We ran DFT-r2SCAN on Ta2VNi6Ga3 (space group #71) and found that its cell volume is 302.4 Å³ and its number of formula units Z is 2. When MnFeAl2F10 (space group #12) is calculated with DFT-PBEsol, the unit-cell volume (28 atoms) is 336.7 Å³.